Computed values

## Cu4P3Se4 (P-1)
r2SCAN shifted to the HSE06 gap results
calculated absorption threshold measured from the band-gap energy: 0.29 eV
direct-transition absorption onset at α = 10 × 10⁴ cm⁻¹: 2.40 eV
absorption coefficient at 589 nm from direct transitions: 3.9 per μm
ideal solar cell efficiency for a 0.5 μm thick absorber with direct absorption only: 19.5 %

## Na2TlHgF8 (P-1)
r2SCAN shifted to the HSE06 gap results
calculated absorption threshold measured from the band-gap energy: 0.02 eV
direct-transition absorption onset at α = 10 × 10⁴ cm⁻¹: 2.28 eV
absorption coefficient at 589 nm from direct transitions: 0.00 per μm
ideal solar cell efficiency for a 0.5 μm thick absorber with direct absorption only: 8.8 %

## BaGeTe2 (C2/c)
r2SCAN+rVV10 shifted to the HSE06 gap results
calculated absorption threshold measured from the band-gap energy: 0.22 eV
direct-transition absorption onset at α = 10 × 10⁴ cm⁻¹: 2.44 eV
absorption coefficient at 589 nm from direct transitions: 0.00 per μm
ideal solar cell efficiency for a 0.5 μm thick absorber with direct absorption only: 16.0 %

## AgAuP3 (C2/m)
r2SCAN shifted to the HSE06 gap results
calculated absorption threshold measured from the band-gap energy: 0.86 eV
direct-transition absorption onset at α = 10 × 10⁴ cm⁻¹: 2.03 eV
absorption coefficient at 589 nm from direct transitions: 13 per μm
ideal solar cell efficiency for a 0.5 μm thick absorber with direct absorption only: 8.4 %